DFT results

Mg2PdSn2 [I41/amd]
functional: N12
unit cell volume: 420.3 Å³
number of atoms in the cell: 20
volume per atom: 21.02 Å³

MgV2H6 [R-3m]
functional: r2SCAN meta-GGA
volume of the conventional unit cell (hexagonal axes, Z = 3): 178.2 Å³

RaBa3Nb2O9 [P321]
functional: DFT (PBEsol)
unit cell volume: 251.0 Å³
number of formula units Z: 1

Cd4Te3Se [P-43m]
functional: Stillinger-Weber (force field)
unit-cell volume: 258.6 Å³
number of formula units Z: 1

RbTlAl2Br8 [R-3]
functional: r2SCAN+rVV10
conventional cell volume (hexagonal axes): 1224 Å³
number of atoms in the cell: 36

Mn3Co4Ga [I4/mmm]
functional: DFT (PBEsol)
volume of the conventional unit cell (Z = 4): 355.9 Å³
volume per atom: 11.12 Å³

Hf4ZrN4 [I4/m]
functional: r2SCAN meta-GGA
unit cell volume: 233.6 Å³
number of atoms in the cell: 18
volume per atom: 12.98 Å³

CsFeO2 [Fd-3m]
functional: r2SCAN+rVV10
remark: not the ground state
volume of the conventional unit cell (32 atoms): 629.1 Å³

Ag2HgCl5 [C2/c]
functional: r2SCAN+rVV10
unit cell volume: 811.2 Å³
number of formula units Z: 4

Sr6TaSe8 [Fm-3m]
functional: DFT-LDA
unit cell volume (60 atoms): 1755 Å³

Sn2CGe [Pmm2]
functional: r2SCAN+rVV10
remark: doubtful: it relaxed to a cell whose proportions differ from the given one's by over 8%
unit cell volume (4 atoms): 84.45 Å³

LaCu2Ga2 [I4/mmm]
functional: DFT (PBEsol)
volume of the conventional unit cell: 179.0 Å³
number of formula units Z: 2

La2MgAg3Al4 [P-4m2]
functional: r2SCAN meta-GGA
cell volume (Z = 1): 219.1 Å³

Ta3W2Mo [P4/mmm]
functional: SevenNet-l3i5 (machine-learned potential)
unit-cell volume (6 atoms): 102.0 Å³

BaSb [P63/mmc]
functional: vdW-DF-C09
unit cell volume: 165.1 Å³
number of atoms in the cell: 4

Ba3Sc2Cu2O5Se2 [I4/mmm]
functional: r2SCAN meta-GGA
unit cell volume (Z = 2): 485.6 Å³
volume per atom: 17.34 Å³

orthorhombic ZnSiN2 [Pna21]
functional: r2SCAN+rVV10
conventional cell volume: 163.7 Å³
number of formula units Z: 4

tin(II) bromide [P-3m1]
functional: rev-vdW-DF2
cell volume V: 102.0 Å³
number of atoms in the cell: 3

ZrNbMo4 [P-3m1]
functional: r2SCAN+rVV10
conventional cell volume: 100.0 Å³
number of atoms in the cell: 6

NaLiSeO4 [I-4]
functional: PBEsol+D3
cell volume (Z = 2): 207.5 Å³

Sc2Ru [I4/mmm]
functional: r2SCAN meta-GGA
conventional cell volume (Z = 2): 119.0 Å³
volume per atom: 19.84 Å³

MgRh2IrO6 [R3]
functional: r2SCAN meta-GGA
conventional cell volume (hexagonal axes): 316.2 Å³
number of atoms in the cell: 30
volume per atom: 10.54 Å³

Li3MoF6 [R3]
functional: r2SCAN+U
unit cell volume (hexagonal axes): 314.7 Å³
number of formula units Z: 3

AlB2-type niobium diboride [P6/mmm]
functional: DFT (PBEsol)
volume of the unit cell (3 atoms): 27.28 Å³

alpha-lead orthovanadate [C2]
functional: r2SCAN meta-GGA
unit cell volume: 397.8 Å³
number of atoms in the cell: 26
volume per atom: 15.30 Å³

RaTi6O13 [P-1]
functional: r2SCANh
unit cell volume: 462.8 Å³
number of atoms in the cell: 40
volume per atom: 11.57 Å³

Sc4S5Se [C2/m]
functional: SevenNet-0 (machine-learned potential)
volume of the conventional unit cell: 451.2 Å³
number of formula units Z: 2
volume per atom: 22.56 Å³

gamma-aluminum hydride
functional: r2SCAN meta-GGA
volume of the unit cell (24 atoms): 227.3 Å³

α-samarium(III) sulfide
functional: r2SCAN meta-GGA
volume of the unit cell (20 atoms): 458.2 Å³

Mg5ZnO6 [C2/m]
functional: SevenNet-l3i5 (machine-learned potential)
unit cell volume: 233.6 Å³
number of formula units Z: 2
volume per atom: 9.732 Å³

Ba2LuVO6 [Fm-3m]
functional: PET-OMAD-S (machine-learned potential)
cell volume (40 atoms): 543.8 Å³

Ta2CrFe [Fm-3m]
functional: r2SCAN meta-GGA
unit cell volume (16 atoms): 227.7 Å³